DFT results

Q: What does hybrid DFT (HSE06) give for monoclinic Pb3(PO4)2 (space group C2/c)?
A: The unit cell volume (Z = 4) is 819.0 Å³.

Task: estimate the DFT (r2SCAN) result for tetragonal Li8Zn intermetallic (space group I4/mmm).
Answer: unit cell volume (Z = 2) 325.2 Å³

Task: estimate the DFT (PBEsol) result for cubic KB6 (potassium boride) (space group Pm-3m).
Answer: unit cell volume (Z = 1) 74.11 Å³

Task: estimate the r²SCAN+rVV10 result for trigonal GeSi5C6 (space group P3m1).
Answer: unit cell volume 126.7 Å³, number of atoms in the cell 12 and volume per atom 10.56 Å³

Task: estimate the DFT (r2SCAN) result for tetragonal Sr2Au3In4Ga intermetallic (space group P-4m2).
Answer: unit cell volume 248.9 Å³ and number of atoms in the cell 10

Task: estimate the r²SCAN+D3(BJ) result for skippenite (Bi2Se2Te).
Answer: unit cell volume (hexagonal axes) 462.4 Å³ and number of atoms in the cell 15

Task: estimate the DFT (PBEsol) result for rock-salt CsF (space group Fm-3m).
Answer: unit cell volume (8 atoms) 211.4 Å³

Q: What does SevenNet-l3i5 (machine-learned potential) give for orthorhombic Ga2AlAs3 (gallium aluminum arsenide) (space group Imm2)?
A: The unit cell volume (Z = 2) is 285.8 Å³.

Task: estimate the WC result for rhombohedral MgZnO2 (magnesium zinc oxide) (space group R-3m).
Answer: unit cell volume (hexagonal axes) 114.5 Å³, number of formula units Z 3 and volume per atom 9.543 Å³

Task: estimate the hybrid DFT (HSE06) result for monoclinic Sr2ZnO2Cl2 (space group C2/m).
Answer: unit cell volume 290.2 Å³ and number of formula units Z 2

Q: What does PBE+D3(BJ) give for orthorhombic AlB3N4 (space group Imm2)?
A: The unit cell volume (16 atoms) is 164.5 Å³.

Q: What does DFT (r2SCAN) give for hexagonal SrBeSi (strontium beryllium silicide) (space group P63/mmc)?
A: The unit cell volume (6 atoms) is 129.8 Å³.